DFT results

| crystal | symmetry | method | largest altermagnetic splitting [eV] | mean altermagnetic splitting [eV] | lead of the best altermagnetic order over the best other [meV per magnetic atom] |
|---|---|---|---|---|---|
| AgF2 | I212121 | DFT-r2SCAN | 0.25 | 0.078 | 4.2 |